Computed values

| compound | space group | theory | remark | result |
|---|---|---|---|---|
| In2AlPSb2 | Cm, #8 | optB88-vdW | - | volume of the unit cell (Z = 4) 736.7 Å³; volume per atom 30.70 Å³ |
| Sr2BC5 | C2, #5 | r²SCAN+rVV10 | - | volume of the unit cell 521.3 Å³; number of formula units Z 4 |
| body-centered cubic Mg | - | r²SCAN+D3(BJ) | - | volume of the unit cell (2 atoms) 43.90 Å³ |
| K2SnBr4 | C2/m, #12 | HSE06 hybrid DFT | - | volume of the unit cell (Z = 2) 510.0 Å³ |
| CsK2I3 | I4/mmm, #139 | HSE06 hybrid DFT | - | volume of the unit cell 611.6 Å³; number of formula units Z 2 |
| HfBi | Cmcm | r2SCAN meta-GGA | - | volume of the unit cell 591.1 Å³; number of atoms in the cell 24; volume per atom 24.63 Å³ |
| Ru4NiRh3P4 | P-43m, #215 | HSE06 hybrid DFT | - | volume of the unit cell (Z = 1) 161.2 Å³ |
| defect chalcopyrite HgAl2Te4 | - | r²SCAN+rVV10 | - | volume of the unit cell (Z = 2) 449.8 Å³ |
| GaAlN2 | R3m | PBE+D3(BJ) | - | volume of the unit cell (hexagonal axes) 132.2 Å³; number of atoms in the cell 12 |
| PdAuBi6 | R-3, #148 | r²SCAN+rVV10 | - | volume of the unit cell (hexagonal axes) 666.5 Å³; number of formula units Z 3 |
| SnZr2CGe2 | I-4m2 | r2SCAN meta-GGA | - | volume of the unit cell (12 atoms) 284.3 Å³; volume per atom 23.69 Å³ |
| Sn2SSe2Te | P3m1 | rev-vdW-DF2 | - | volume of the unit cell (6 atoms) 160.7 Å³ |
| TiPd2 | C2/m, #12 | DFT (PBEsol) | doubtful: it relaxed to a cell whose proportions differ from the given one's by over 8% | volume of the unit cell 88.99 Å³; number of formula units Z 2 |
| KMgScTe3 | Cmcm, #63 | r2SCAN meta-GGA | - | volume of the unit cell (Z = 4) 788.2 Å³ |
| Bi5FeTi3O15 | P2_1, #4 | r²SCAN+U | - | volume of the unit cell (Z = 2) 616.3 Å³ |
| LaCoSi | P4/nmm, #129 | DFT (PBEsol) | - | volume of the unit cell 114.5 Å³; number of atoms in the cell 6 |
| Sn3O4F4 | P-1, #2 | r²SCAN+rVV10 | - | volume of the unit cell (Z = 2) 277.6 Å³ |
| Au7Ge | Fm-3m, #225 | PET-OMat-S (machine-learned potential) | - | volume of the unit cell 578.7 Å³; number of atoms in the cell 32 |
| TaSbS5 | I4mm, #107 | DFT (PBE) | - | volume of the unit cell (Z = 2) 509.6 Å³ |
| IF5 | Cmc2_1, #36 | DFT-LDA | - | volume of the unit cell (24 atoms) 335.0 Å³ |
| NaSrSnNbO6 | P2_1, #4 | r²SCAN+rVV10 | - | volume of the unit cell 249.6 Å³; number of atoms in the cell 20 |
| AlBN2 | P3m1, #156 | TM | - | volume of the unit cell 32.78 Å³; number of atoms in the cell 4 |
| CsVF6 | R-3, #148 | r2SCAN meta-GGA | - | volume of the unit cell (hexagonal axes) 407.5 Å³; number of formula units Z 3 |
| ScAlN2 | P3m1, #156 | r2SCAN meta-GGA | - | volume of the unit cell 45.12 Å³; number of atoms in the cell 4 |
| CdZnS2 | Cm | r2SCAN meta-GGA | - | volume of the unit cell 357.9 Å³; number of atoms in the cell 16 |
| Nd2CoO4 | I4/mmm, #139 | DFT (PBE) | - | volume of the unit cell (14 atoms) 178.1 Å³ |
| antifluorite Li2Te | Fm-3m, #225 | BLYP | - | volume of the unit cell (Z = 4) 288.6 Å³ |
| Nb6AlGa | Pm-3, #200 | PET-MAD-S 1.6 (machine-learned potential) | - | volume of the unit cell (8 atoms) 139.5 Å³ |
| Ni3Pt2Ag | Cm, #8 | DFT (PBEsol) | - | volume of the unit cell (12 atoms) 158.1 Å³ |
| Ag5Se2S | Imm2, #44 | PET-OMAD-S (machine-learned potential) | - | volume of the unit cell 329.9 Å³; number of formula units Z 2 |
| Sc4Al2As5Se | P1 | DFT (PBEsol) | - | volume of the unit cell (12 atoms) 233.6 Å³; volume per atom 19.47 Å³ |
| TaNbC2 | P-6m2, #187 | DFT (PBE) | - | volume of the unit cell 44.92 Å³; number of formula units Z 1 |